DFT results

GFN1-xTB (tight binding) predicts that B2NP (Cmm2, orthorhombic) has a conventional cell volume of 101.9 Å³ and a number of atoms in the cell of 8. r2SCAN+U predicts that IrMn2O6 (P321, trigonal) has a conventional cell volume (27 atoms) of 273.5 Å³. vdW-DF-cx predicts that PdS2O7 (I4/m) has a conventional cell volume (80 atoms) of 1312 Å³ and a volume per atom of 16.40 Å³. DFT (PBEsol) predicts that Cd4SnSe2Te3 (R3m, rhombohedral) has a conventional cell volume (hexagonal axes) of 770.6 Å³ and a number of atoms in the cell of 30. WC gives In2AuNi2 (P3m1, trigonal) a conventional cell volume (5 atoms) of 83.10 Å³ and a volume per atom of 16.62 Å³. hybrid DFT (HSE06) gives Pb2I3Br (P-3m1, trigonal) a conventional cell volume of 220.5 Å³ and a number of atoms in the cell of 6. DFT (r2SCAN) predicts that TlCu2Se2 (I4/mmm, tetragonal) has a conventional cell volume (Z = 2) of 212.9 Å³. rMS-RPBEl gives Hf6N2O (P-31m, trigonal) a conventional cell volume of 138.4 Å³ and a number of atoms in the cell of 9. DFT (PBEsol) predicts that ZnCdMg2Se4 (Amm2, orthorhombic) has a conventional cell volume (16 atoms) of 410.3 Å³. DFT (r2SCAN) gives KO3Br (R3m, rhombohedral) a conventional cell volume (hexagonal axes, Z = 3) of 251.6 Å³. DFT (PBEsol) gives MoNb (Pm-3m, cubic) a conventional cell volume of 32.51 Å³ and a number of atoms in the cell of 2. DFT (r2SCAN) predicts that cubic double perovskite TaYbBa2O6 has a conventional cell volume of 589.0 Å³ and a number of formula units Z of 4.